Calculated properties

| crystal | space group | theory | result |
|---|---|---|---|
| tetragonal Ag4IBr3 | No. 121 | r²SCAN+rVV10 | NN Ag–Br separation 2.68 Å; NN Ag–I separation 2.80 Å |
| tetragonal ZrMnPd6 | No. 123 | r2SCAN | NN Mn–Pd separation 2.78 Å; shortest Pd–Pd distance 2.78 Å; NN Zr–Pd separation 2.80 Å |